First-principles data

| Crystal | Theory | Average linear thermal expansion coefficient at 300 K [10⁻⁶/K] | Average Grüneisen parameter at 300 K | Heat capacity C_p at 300 K [J/(mol K)] | Entropy at 298.15 K [J/(mol K)] | measured |
|---|---|---|---|---|---|---|
| Cu | PET-OMAD-S (machine-learned potential) | 15.74 | 2.084 | 24.19 | 31.73 | linear thermal expansion coefficient 16.5 10⁻⁶/K (fcc, 293 K), Grüneisen parameter 2 (fcc), heat capacity 24.8 J/(mol K) (fcc, 293 K), standard entropy 33.15 J/(mol K) (298.15 K) |